First-principles data

| compound | system | theory | lowest Γ-point phonon frequency excluding acoustic modes (imaginary reported as negative) [cm⁻¹] |
|---|---|---|---|
| AuCu I | -1% uniaxial strain parallel to [100] | DFT (r2SCAN) | 133.8 |